Calculated properties

crystal & space group & theory & remark & result \\
\hline
CGa$_{2}$Mn$_{2}$Sc$_{2}$ & C2/m & r²SCAN & - & unit cell volume (Z = 2) 201.2 Å³; volume per atom 14.37 Å³ \\
La$_{3}$Ni$_{2}$Si$_{3}$ & Cmcm & r²SCAN & - & unit cell volume 701.6 Å³; number of atoms in the cell 32 \\
CaAgN & I4/mmm & r²SCAN & - & unit cell volume 440.9 Å³; number of atoms in the cell 24 \\
TlBiSe2 & R3m & r²SCAN & - & unit cell volume (hexagonal axes) 365.8 Å³; number of formula units Z 3 \\
Cs$_{3}$RbS$_{2}$ & P$\bar{4}$m2 & DFT-LDA & - & unit cell volume (6 atoms) 237.2 Å³ \\
Hg$_{5}$S$_{2}$Te$_{3}$ & I$\bar{4}$m2 & GGA-PBEsol & - & unit cell volume (20 atoms) 612.9 Å³ \\
Ag$_{3}$RbS$_{2}$ & C2/m & r²SCAN & - & unit cell volume 557.5 Å³; number of atoms in the cell 24 \\
P2S3 & P21/c & rVV10 & doubtful: two programs disagree under rVV10 & unit cell volume 460.4 Å³; number of atoms in the cell 20 \\
GeO2 & Pna21 & r²SCAN & - & unit cell volume (12 atoms) 185.0 Å³ \\
NaSnPO5 & C2/c & SevenNet-0+D3(BJ) (machine-learned potential) & - & unit cell volume 389.1 Å³; number of atoms in the cell 32 \\
BaGdSb & P4/nmm & r²SCAN & - & unit cell volume 218.8 Å³; number of atoms in the cell 6 \\
L21 AlCu$_{2}$Ti & - & r²SCAN & - & unit cell volume (Z = 4) 214.3 Å³ \\